DFT-PBEsol run on Sb3AsN4O4 in P1 finished: unit cell volume (12 atoms) = 224.6 Å³, volume per atom = 18.72 Å³